Computed values

With PBEsol+DMFT, we obtain for monoclinic BiRhSr(100) (space group P2_1/m) (10.9 Å film) a Sommerfeld coefficient of 5.322 mJ/(mol K²).
With r2SCAN, we obtain for orthorhombic Pd2CaSi (space group Pnma) an energy above the ground-state hull of 0.0 meV per atom, a cohesive energy of 4.58 eV/atom, a density of states at the Fermi energy of 0.36 per eV per atom, a Sommerfeld constant without mass enhancement of 3.40 mJ/(mol K²) and a volumetric mass density of 6.61 g/cm^3.
Calculations on tetragonal GaPdRh(110) (space group I4mm) (12.3 Å film) with PBEsol+DMFT yield a Sommerfeld coefficient of 4.506 mJ/(mol K²).
Calculations on tetragonal PuAg4F10 (space group I4/m) with r2SCAN yield an energy above the ground-state hull of 21 meV per atom, a cohesive energy of 3.70 eV/atom, a density of states at the Fermi energy of 0.49 per eV per atom, a Sommerfeld constant without mass enhancement of 17.2 mJ/(mol K²), a volumetric mass density of 6.81 g/cm^3 and a formation energy with SOC of -2.137 eV/atom.
With r2SCAN, we obtain for orthorhombic Au6Cu5Rh (space group Immm) an energy above the ground-state hull of 37 meV per atom, a cohesive energy of 3.80 eV/atom, a density of states at the Fermi energy of 0.39 per eV per atom, a Sommerfeld constant without mass enhancement of 11.0 mJ/(mol K²), a volumetric mass density of 15.05 g/cm^3 and a formation energy with SOC of -0.026 eV/atom.
Calculations on Sc6MgRh5 (space group Immm) with r2SCAN yield an energy above the ground-state hull of 29 meV per atom, a cohesive energy of 5.30 eV/atom, a density of states at the Fermi energy of 0.44 per eV per atom, a Sommerfeld constant without mass enhancement of 12.5 mJ/(mol K²) and a volumetric mass density of 6.49 g/cm^3.
Calculations on triclinic SnZnSiO5 (space group P-1) with PET-MAD, harmonic, on a structure that the potential relaxed and DFT didn't yield a MLIP ratio of the top to the bottom of the first phonon gap (1 if gapless) of 1.03, an E_ZP (ML potential) of 79.6 meV per atom and a S_vib (298 K, MLIP) of 140.8 J/(mol K).
With r2SCAN, we obtain for orthorhombic Zn3PtLa3 (space group Imm2) an energy above the ground-state hull of 52 meV per atom, a cohesive energy of 3.71 eV/atom, a density of states at the Fermi energy of 0.89 per eV per atom, a Sommerfeld constant without mass enhancement of 14.70 mJ/(mol K²), a volumetric mass density of 7.58 g/cm^3 and a formation energy with SOC of -0.580 eV/atom.